{"formula": "LaBiO2I2", "sg": "P4mm", "xc": "SevenNet-l3i5+D3(BJ) (machine-learned potential)", "unit cell volume [Å³]": 154.3, "number of formula units Z": 1}